When a neutral vacancy on the O sublattice (next to 2 Sc and 1 Ta) in ScAlTa2O8 (No. 10) (24-atom cell) is calculated with LDA (remark: doubtful), the cell spin magnetic moment is 0.387 Bohr magnetons and the largest on-site spin moment is 0.115 Bohr magnetons.
When MgMn4O8 (No. 6) is calculated with HSE06, the largest magnitude of the magnetisation integrated over one Mn-centred atomic sphere is 3.29 Bohr magnetons.
We ran r2SCAN on Ir2AuZn4 (No. 65) and found that its L* value is 76, its color coordinate a* is -1, its yellowness (b*) is 9 and its colour coordinate C* (CIELAB) is 9.
We ran r2SCAN on La4AgSnO (No. 63) and found that its formation enthalpy is -1.21 eV/atom.
We ran r2SCAN+rVV10 on Th4AsSe2S (P2/m) and found that its Fermi-level DOS including spin-orbit effects is 0.59 per eV per atom.
We ran r2SCAN+D3(BJ) on C6H8B2Te4 (P-1) (at 0.5 GPa) and found that its electron band mass is 1.41 m_0.
We ran r2SCAN and r2SCAN+rVV10 on SrCa8Sb6 (No. 148) and found that its static εr is 13.8.
We ran r2SCAN on CuBe (Pm-3m) and found that its electron–phonon mass-enhancement parameter λ is 0.32, its partial λ of the lowest three phonon branches relative to λ_tot is 57 %, its superconducting Tc is 0.00 K, its superconducting critical temperature Tc (anisotropic calculation) is 0.00 K, its renormalized Sommerfeld coefficient γ0(1 + λep) is 1.5 mJ/(K² mol of formula units) and its spin-summed Fermi-level DOS is 0.23 per eV per atom.
When the (010) surface plane of NbCoB2 (No. 62) (4.7 Å film) is calculated with r2SCAN+rVV10, the near-Fermi-level density of states (DOS, window half-width ≈ 0.2 eV) is 0.746 states/eV per atom.
We ran r2SCAN on Os2IrB6 (No. 59) and found that its formation enthalpy is -0.18 eV/atom.
We ran r2SCAN on Na2OsF7 (P-1) and found that its volume per atom is 15.1 A^3/atom.
When KRh2P2 (No. 139) is calculated with r2SCAN, the Rh 4d partial density of states at the Fermi level per eV per Rh atom is 0.30 and the P 3p partial density of states at the Fermi level per eV per P atom is 0.30.
We ran r2SCAN+U on plutonium(IV) selenite (No. 14) and found that its ΔE_hull is 0.0 meV per atom and its ρ_calc is 6.26 g cm⁻³.
We ran r2SCAN on barium diuranate (No. 141) and found that its static εr is 17.6.
We ran r2SCAN with HSE06 band edges on a Li-on-Ge antisite defect in lithium calcium germanate (No. 121) and found that its E_ZPL (electron capture, initial charge -2) is 2.46 eV, its lattice relaxation energy for electron capture by the -2 charge state is 1.19 eV, its ⟨ħω⟩ (e⁻ capture, initial q = -2) is 61 meV, its lower-bound Huang-Rhys factor for capture of an electron by the defect with charge -2 is 19.6, its classical barrier for nonradiative electron capture in the -2 charge state is 0.34 eV and its PL peak position for radiative electron capture by the -2 charge state is 1.27 eV.
We ran r2SCAN+rVV10 on SrV2O2F8 (No. 12) and found that its shortest V–O bond length is 1.55 Å, its shortest V–F bond length is 1.80 Å and its shortest Sr–F bond length is 2.48 Å.
When a film of P6_3/mmc NiSb(0001) on Im-3m W(111) is calculated with r2SCAN+rVV10, the shortest interfacial contact distance is 2.37 Å and the work function of NiSb minus that of W is 0.234 eV.
We ran r2SCAN on Zr2Zn16Ga (No. 160) and found that its reflectance at a wavelength of 450 nm is 57 %, its reflectance at a wavelength of 550 nm is 55 %, its reflectance at a wavelength of 633 nm is 56 % and its reflectance at a wavelength of 650 nm is 56 %.
When La2Au3Sn (No. 25) is calculated with r2SCAN, the La 5d partial density of states at the Fermi level per eV per La atom is 0.86, the La 4f partial density of states at the Fermi level per eV per La atom is 0.11, the Au 5d partial density of states at the Fermi level per eV per Au atom is 0.054, the Sn 5s partial density of states at the Fermi level per eV per Sn atom is 0.031 and the Sn 5p partial density of states at the Fermi level per eV per Sn atom is 0.47.
We ran HSE06+SOC on electrons in Sr4BiSbO (I4mm) and found that its thermoelectric power at 900 K and a carrier density of 1e+18 cm⁻³ is -507 uV/K, its thermoelectric power at 900 K and a carrier density of 1e+19 cm⁻³ is -315 uV/K and its thermoelectric power at 900 K and a carrier density of 1e+20 cm⁻³ is -155 uV/K.
We ran PET-OMAD-S (machine-learned potential) on YInNb2O8 (P2) and found that its maximum zone-centre phonon frequency ω_max of the modelled cell is 782.8 cm-1.
When CaI2·8H2O (P-1) is calculated with r2SCAN+rVV10, the ΔE_hull is 0.0 meV per atom, the cohesive energy per atom is 3.60 eV/atom, the ρ_calc is 2.43 g cm⁻³ and the formation energy with SOC is -1.180 eV/atom. Measurements on CaI2(H2O)8 (phase not stated) find a formation enthalpy of -700.2 kcal/mol (298 K).
When the (Mo_Sn + Sn_Mo) defect complex in MoSn2 (No. 180) (charge: 0) is calculated with r2SCAN, the swap energy ΔE_swap for two nearby atoms is 2.83 eV.
We ran Boltzmann equation in the hybrid HSE06 on YSc(BO3)2 (R-3) (temperature: 300) and found that its direction-averaged lattice thermal conductivity κ_lat at room temperature from the HSE06 phonon BTE is 9.56 W m-1 K-1, its κL along the lowest-κ direction at room temperature (HSE06, BTE) is 8.45 W m-1 K-1, its lattice thermal conductivity anisotropy ratio κ_max/κ_min at room temperature (BTE, HSE06) is 1.20, its avg. phonon linewidth/frequency (300 K, BTE, HSE06) is 1.57 % and its relative coherence contribution to the lattice thermal conductivity at room temperature (BTE, HSE06) is 3.34 %.